r2SCAN predicts that cubic Fe2Ta4N in Fd-3m has a magnetic moment of 4.52 μB/formula unit. r2SCAN gives HfPt12Sn3 in P4/mmm a magnetic moment of 0.00 μB/formula unit. r2SCAN predicts that NbRuRhCu in Pmmm has a magnetic moment of 0.50 μB/formula unit. BEEF-vdW gives cubic BeIr2Si in Fm-3m a magnetic moment of 0.00 μB/formula unit. r2SCAN predicts that tetragonal IrEu2H5 in I4mm has a magnetic moment of 14.0 μB/formula unit. r2SCAN gives orthorhombic Ir3Rh2Os in Cmmm a magnetic moment of 0.00 μB/formula unit. r2SCAN gives monoclinic MoGd2O6 in C2/c (remark: the magnetic order is undecided) a magnetic moment of 0.00 μB/formula unit. r2SCAN predicts that orthorhombic Mg2SeS in Pmc2_1 has a magnetic moment of 0.00 μB/formula unit. r2SCAN gives cubic AgTi3 in Pm-3n a magnetic moment of 0.00 μB/formula unit. PBE gives trigonal Li7NS2 in P-3m1 a magnetic moment of 0.00 μB/formula unit. PBEsol predicts that tetragonal CoCrAs in P4/nmm (remark: other calculations of this phase find no net moment) has a magnetic moment of 2.00 μB/formula unit. rev-vdW-DF2 predicts that monoclinic YC in C2/m has a magnetic moment of 0.00 μB/formula unit.